Calculated properties

a-Cu-Nb-Ni-Ti-Zr (12.5 at.% Nb, 12.5 at.% Ni, 12.5 at.% Ti and 12.5 at.% Zr, balance Cu) / r2SCAN meta-GGA (remark: a learned potential made the glass; this method failed its lab check) / total thermal conductivity at 100 K: 2.01 W/(m·K) / total thermal conductivity at 150 K: 2.84 W/(m·K) / total thermal conductivity at 200 K: 3.61 W/(m·K) / total thermal conductivity at 250 K: 4.37 W/(m·K) / total thermal conductivity at 400 K: 6.63 W/(m·K) / total thermal conductivity at 500 K: 8.16 W/(m·K)
amorphous W62Ni14Nb13Mo11 / r2SCAN meta-GGA (remark: a learned potential made the glass; some cells are partly ordered; this method failed its lab check) / total thermal conductivity at 600 K: 12.1 W/(m·K)
a-W₀.₆Zr₀.₂₄B₀.₁₆ / r2SCAN meta-GGA (remark: a learned potential made the glass; this method failed its lab check) / total thermal conductivity at 600 K: 9.44 W/(m·K)
a-W-Zr (50 at.% Zr, balance W) / r2SCAN meta-GGA (remark: a learned potential made the glass; this method failed its lab check) / total thermal conductivity at 600 K: 10.6 W/(m·K)
amorphous Mo77Cu23 / r2SCAN meta-GGA (remark: a learned potential made the glass; some cells are partly ordered; this method failed its lab check) / total thermal conductivity at 600 K: 13.6 W/(m·K)
amorphous Ti40Al35C25 / r2SCAN meta-GGA (remark: a learned potential made the glass; this method failed its lab check) / total thermal conductivity at 600 K: 7.59 W/(m·K)
a-Zr₀.₇₈Nb₀.₂₂ / r2SCAN meta-GGA (remark: a learned potential made the glass; this method failed its lab check) / total thermal conductivity at 100 K: 2.26 W/(m·K) / total thermal conductivity at 150 K: 3.21 W/(m·K) / total thermal conductivity at 200 K: 4.14 W/(m·K) / total thermal conductivity at 250 K: 5.06 W/(m·K) / total thermal conductivity at 400 K: 7.87 W/(m·K) / total thermal conductivity at 500 K: 9.76 W/(m·K)